Simulation summary

crystal  space group  functional  result
ilmenite-type zinc metatitanate  R-3  vdW-DF3-opt2  conventional cell volume (hexagonal axes, 30 atoms) 312.3 Å³; volume per atom 10.41 Å³
Ti5TaAl2C4  P3m1  HSE12s  volume of the conventional unit cell (Z = 1) 150.3 Å³; volume per atom 12.53 Å³
CuCdGaS3  Cm  hybrid DFT (HSE06)  conventional cell volume 251.7 Å³; number of atoms in the cell 12; volume per atom 20.97 Å³
Ni3O2(BO3)  Pbam  r2SCAN+U  unit cell volume (Z = 4) 327.6 Å³